Q: What does HSE06 with spin-orbit coupling give for Tl4PbO3 [Cm]?
A: The energy gap Eg from the HSE06 hybrid functional with spin–orbit interaction is 0.63 eV, the VBM spin splitting (HSE06) is 1 meV, the linear-in-k spin-splitting parameter of the valence band edge from HSE06 is 0.31 eV Å, the proportion of Rashba-type spin texture at the VB edge calculated with HSE06 is 61 %, the single-axis spin fraction at the valence band edge in HSE06 is 99 % and the HSE06 overall share of valence-band-edge spins along a single axis is 99 %.